DFT results

According to HSE06+D3, Al3InS4F4 (P3m1, #156) has a conventional cell volume of 241.0 Å³, a number of atoms in the cell of 12 and a volume per atom of 20.08 Å³. According to r2SCAN, LaY2Pt2AgIn3 (Amm2, #38) has a volume of the conventional unit cell of 412.4 Å³ and a number of formula units Z of 2. According to HSE06, YGa2Ge2 (I4/mmm) has a conventional cell volume of 204.5 Å³ and a number of atoms in the cell of 10. According to PBEsol+D3(BJ)+U, RbSr3ZnPAs2 (Pmm2, #25) has a cell volume V (8 atoms) of 250.8 Å³. At the PBEsol level, VNbCSn (P-6m2, #187) shows a unit cell volume (8 atoms) of 114.6 Å³ and a volume per atom of 14.32 Å³. According to r2SCAN, Bi2InO4Cl (P4/mmm, #123) has a unit-cell volume of 129.6 Å³ and a number of atoms in the cell of 8. At the PET-MAD-S 1.6 (machine-learned potential) level, YTaAl4 (F-43m) shows a volume of the conventional unit cell (24 atoms) of 418.1 Å³ and a volume per atom of 17.42 Å³. According to PET-OMat-S (machine-learned potential), CeCo2SnGe (I4mm) has a cell volume V (10 atoms) of 183.3 Å³. According to r2SCAN, ZrTiMoPd (F-43m, #216) has a cell volume V (Z = 4) of 270.0 Å³ and a volume per atom of 16.87 Å³. According to PET-OMat-S (machine-learned potential), NaBiSe2 (R-3m, #166) has a cell volume (hexagonal axes, Z = 3) of 331.1 Å³. According to r2SCAN+rVV10, SbO2 (Fd-3m, #227) has a unit cell volume of 829.9 Å³ and a number of atoms in the cell of 48. According to r2SCAN+rVV10, C10H12N2O (P-1, #2) has a cell volume (Z = 2) of 440.5 Å³. According to PBEsol, AgGaTe2 (R3m, #160) has a cell volume (hexagonal axes) of 364.7 Å³ and a number of atoms in the cell of 12. At the r2SCAN level, InBNP (P3m1, #156) shows a cell volume of 55.55 Å³, a number of atoms in the cell of 4 and a volume per atom of 13.89 Å³. At the PBEsol level, Pb2SnCd2Se5 (I4mm, #107) shows a unit-cell volume (20 atoms) of 513.0 Å³. According to MACE-MPA-0 (machine-learned potential), Cd2Hg2TeSe3 (P3m1, #156) has a unit cell volume of 514.6 Å³ and a number of formula units Z of 2. According to r2SCAN, BaCa2O3 (P-3m1, #164) has a conventional cell volume (Z = 1) of 96.24 Å³ and a volume per atom of 16.04 Å³. At the PBEsol level, SnSi2O6 (C2, #5) shows a unit-cell volume of 254.7 Å³ and a number of formula units Z of 2. At the r2SCAN level, LaIr2O6 (P-31m, #162) shows a cell volume (Z = 1) of 122.7 Å³ and a volume per atom of 13.63 Å³. At the HSEsol level, YAg (Pm-3m, #221) shows a unit cell volume (Z = 1) of 46.70 Å³. According to r2SCAN, Lu31YO32(O2)16 (Cm) has a unit cell volume of 2329 Å³ and a number of formula units Z of 2. At the revPBE level, Hf3Bi2S3 (P-62m, #189) shows a unit cell volume (8 atoms) of 199.8 Å³. At the r2SCAN level, Zr4Ta2C5 (R-3m) shows a unit cell volume (hexagonal axes, Z = 3) of 438.2 Å³. According to PBEsol, Cd2SnSe3S (Cc) has a unit cell volume of 771.0 Å³, a number of atoms in the cell of 28 and a volume per atom of 27.54 Å³.